We ran DFT-HSE06 on Y2BiFeO7 in Imma and found that its ion-clamped dielectric constant is 4.87, its refractive index is 2.21, its birefringence is 0.179, its normal-incidence reflectivity from ε∞ is 0.142 and its αe is 18.9 Å³ per formula unit.
We ran DFT-HSE06 on ZrSe₂S in #11 and found that its ion-clamped dielectric constant is 8.38, its refractive index is 2.89, its birefringence is 0.792, its normal-incidence reflectivity from ε∞ is 0.237 and its αe is 15.4 Å³ per formula unit.